Calculated properties

Within r2SCAN with HSE06 band edges, Nᵢ in chalcopyrite zinc tin nitride (Δμ from equilibrium with the host's decomposition products) (remark: further charges may be stable) is found to have a formation energy with Fermi level in mid gap of 2.78 eV.
V_O in SrLaMgTaO₆ (Pc, no. 7) (under growth conditions most conducive to the defect, on the 2a site at (0.0, 0.48, 0.79)) was studied in r2SCAN with HSE06 band edges, where its formation energy with Fermi level in mid gap equals -0.43 eV.